Simulation summary

HSE06 gives InScO<sub>2</sub> (#166) a cell volume V (hexagonal axes) of 182.9 Å³ and a number of atoms in the cell of 12.
vdW-DF3-opt1 gives SrZnO<sub>2</sub> (strontium zincate) (#166) a cell volume V (hexagonal axes, 12 atoms) of 220.8 Å³ and a volume per atom of 18.40 Å³.
rSCAN predicts that CsCl-type ruthenium monoaluminide has a cell volume V (2 atoms) of 26.58 Å³.
MACE-MPA-0 (machine-learned potential) predicts that CsMg3CdP3 (Pmm2) has a cell volume V of 205.2 Å³ and a number of formula units Z of 1.